AuPd in P-6m2 | PET-OMAD-S (machine-learned potential) | minimum optical phonon frequency ω_min at the Γ point (imaginary modes negative): 74.87 cm^-1 | average linear thermal expansion coefficient at 300 K: 9.113 ppm/°C | linear thermal expansivity normal to the c-axis at 300 K: 12.77 ppm/°C | linear thermal expansion coefficient parallel to the c axis at 300 K: 1.790 ppm/°C | Grüneisen parameter at 300 K: 2.017 | Cp(300 K): 49.14 J/(mol K)
Zr6Co2Ga in Immm | r²SCAN | distance to the convex hull: 104 meV atom⁻¹ | cohesive energy per atom: 5.37 eV/atom | DOS at EF: 0.80 per eV per atom | γ_bare: 17.01 mJ/(mol K²) | density: 6.94 g cm⁻³
La6IrCo in P-1 | PBEsol+DMFT | Sommerfeld parameter γ: 16.632 mJ/(mol K²)
Ba2PtCmO6 in Fm-3m | r²SCAN | distance to the convex hull: 0.0 meV atom⁻¹ | cohesive energy per atom: 5.47 eV/atom | DOS at EF: 0.98 per eV per atom | γ_bare: 2.77 ×10⁻⁴ k_B/K per atom | density: 8.97 g cm⁻³ | total moment μ_tot: 6 μB per formula unit
Ni2Pt7 in P-31m | r²SCAN | distance to the convex hull: 0.0 meV atom⁻¹ | cohesive energy per atom: 5.55 eV/atom | DOS at EF: 0.65 per eV per atom | γ_bare: 13.86 mJ/(mol K²) | density: 18.79 g cm⁻³ | ΔHf (incl. SOC): -0.079 eV/atom
TiCo4Ge3 in I4/mmm, (001) biaxial strain, ε∥ = +2.4%, ε⊥ = 0 | PBEsol+DMFT | Sommerfeld parameter γ: 55.000 mJ/(mol K²)
melt-quenched amorphous Se41Te33As26 | r2SCAN+rVV10 (remark: a learned potential made the glass) | vibrational entropy at 300 K: 5.50 k_B per atom | zero-point energy: 22.3 meV atom⁻¹
La2Ni4AgGe3 in P-4m2 | r²SCAN | distance to the convex hull: 39 meV atom⁻¹ | cohesive energy per atom: 4.65 eV/atom | DOS at EF: 0.68 per eV per atom | γ_bare: 16.0 mJ/(mol K²) | density: 7.98 g cm⁻³
(H3O)CdCl3 in Pnma | r2SCAN+rVV10 | heat capacity at 50 K and constant volume: 48.0 J/(mol K) | heat capacity at 100 K and constant volume: 87.2 J/(mol K) | heat capacity at 200 K and constant volume: 122.4 J/(mol K) | heat capacity at 298 K and constant volume: 136.0 J/(mol K) | heat capacity at 600 K and constant volume: 156.0 J/(mol K) | heat capacity at 1000 K and constant volume: 172.0 J/(mol K)
IrIn4S in Imma | r²SCAN | distance to the convex hull: 99 meV atom⁻¹ | cohesive energy per atom: 3.59 eV/atom | DOS at EF: 0.29 per eV per atom | γ_bare: 4.14 mJ/(mol K²) | density: 8.17 g cm⁻³ | ΔHf (incl. SOC): -0.312 eV/atom
HoMnGe in Pnma | r²SCAN | distance to the convex hull: 0.0 meV atom⁻¹ | DOS at EF: 0.82 per eV per atom | γ_bare: 5.79 mJ/(mol K²) | density: 8.30 g cm⁻³ | net magnetisation without the 4f contribution: 0.00 μB per formula unit
ordered Sr0.2Ca0.8S in C2/m | r²SCAN | lattice vibrational entropy at 50 K: 3.2 J/(mol K) | lattice vibrational entropy at 100 K: 15.6 J/(mol K) | lattice vibrational entropy at 200 K: 40.6 J/(mol K) | lattice vibrational entropy at 298 K: 58.4 J/(mol K) | lattice vibrational entropy at 600 K: 91.8 J/(mol K) | lattice vibrational entropy at 1000 K: 117.0 J/(mol K)